r2SCAN+rVV10 predicts that monoclinic SbNSe (#14) has a cell volume V of 384.8 Å³ and a number of atoms in the cell of 12.

PET-OMAD-S (machine-learned potential) predicts that Pd3B2 (R-3c) has a conventional cell volume (hexagonal axes, 30 atoms) of 348.6 Å³.

PBE0 gives chalcopyrite silver aluminium sulfide (#122) a cell volume V of 341.9 Å³, a number of formula units Z of 4 and a volume per atom of 21.37 Å³.

DFT-PBEsol gives rhombohedral TlYSe₂ (#166) a cell volume (hexagonal axes, 12 atoms) of 333.3 Å³ and a volume per atom of 27.78 Å³.

DFT-PBEsol gives monoclinic GePb₃C₃Sn (#6) a unit-cell volume (8 atoms) of 166.7 Å³.

PET-MAD-S 1.6 (machine-learned potential) predicts that monoclinic Cu₆V₂S₄TeSe₃ (#8) has a unit-cell volume of 679.0 Å³ and a number of formula units Z of 2.

SevenNet-l3i5 (machine-learned potential) predicts that In2PSb (R3m) has a volume of the conventional unit cell (hexagonal axes) of 379.2 Å³, a number of formula units Z of 3 and a volume per atom of 31.60 Å³.

DFT-PBE predicts that bismuth-IV (#64) has a unit cell volume (16 atoms) of 521.8 Å³.

PET-OMat-S (machine-learned potential) predicts that tetragonal Co₄Rh (#87) has a unit cell volume (10 atoms) of 116.7 Å³.

DFT-PBEsol predicts that orthorhombic Al₅N₂P₃ (#44) has a conventional cell volume (Z = 2) of 314.0 Å³.

DFT-r2SCAN predicts that tetragonal MgNb₂Ru₃ (#123) has a unit cell volume (6 atoms) of 93.90 Å³.

SCAN predicts that wurtzite magnesium selenide has a cell volume V of 104.2 Å³, a number of formula units Z of 2 and a volume per atom of 26.05 Å³.

r2SCANh gives trigonal ScInPbBr₆ (#149) a cell volume V of 329.0 Å³, a number of atoms in the cell of 9 and a volume per atom of 36.56 Å³.

PET-OMat-S (machine-learned potential) gives tetragonal Hf₄VN₄ (#87) a unit cell volume (Z = 2) of 221.3 Å³.

DFT-r2SCAN predicts that orthorhombic Co₂Pt (#63) has a volume of the unit cell of 149.2 Å³ and a number of atoms in the cell of 12.

DFT-r2SCAN predicts that La3ZnAlS7 (P63) has a cell volume (24 atoms) of 559.4 Å³.

PET-OMAD-S (machine-learned potential) predicts that cubic Cd₃Bi₂ (#224) has a volume of the unit cell of 326.1 Å³ and a number of atoms in the cell of 10.

r2SCAN+SOC gives monoclinic PtCu₃ (#12) a conventional cell volume (Z = 2) of 100.5 Å³.

r2SCAN+rVV10 predicts that tetragonal NaPb₂AcS₄ (#139) has a unit-cell volume (Z = 2) of 422.6 Å³.

DFT-r2SCAN gives ZnSeO4 (Cmcm) a cell volume V (24 atoms) of 291.4 Å³.

r2SCAN+U gives Fe2CrTi2O8 (Pc) a volume of the conventional unit cell of 265.2 Å³ and a number of formula units Z of 2.

PBE+U predicts that monoclinic Co₃BSbO₇ (#8) has a cell volume (Z = 4) of 582.2 Å³.

r2SCAN+rVV10 gives orthorhombic Sr₂ZnAl (#38) a cell volume V of 255.7 Å³ and a number of formula units Z of 2.

DFT-r2SCAN predicts that rhombohedral WHf₂Si₂C₅ (#160) has a unit cell volume (hexagonal axes) of 390.7 Å³ and a number of formula units Z of 3.

DFT-PBE gives orthorhombic FeTaO₄ (iron(III) tantalate) (#63) a cell volume of 325.7 Å³, a number of formula units Z of 4 and a volume per atom of 13.57 Å³.

DFT-HSE06 gives rhombohedral Ge₇Sb (#160) a volume of the unit cell (hexagonal axes, Z = 3) of 490.7 Å³.

DFT-PBEsol gives Ba2ZrTiO6 (P4/mmm) a conventional cell volume of 135.6 Å³ and a number of formula units Z of 1.

MACE-MPA-0 (machine-learned potential) predicts that tetragonal YGa₃ (#139) has a volume of the unit cell (Z = 8) of 632.9 Å³.

PET-OMat-S (machine-learned potential) predicts that orthorhombic Hf₃InC (#63) has a cell volume (20 atoms) of 370.2 Å³.

r2SCAN+rVV10 predicts that trigonal TlCaSn₂N₂ (#164) has a conventional cell volume (6 atoms) of 113.2 Å³ and a volume per atom of 18.86 Å³.

DFT-PBEsol predicts that AgAl (P4/mmm) has a cell volume of 32.26 Å³ and a number of formula units Z of 1.

vdW-DF3-opt1 predicts that 4H-ZnS (P63mc) has a unit cell volume (Z = 4) of 154.4 Å³.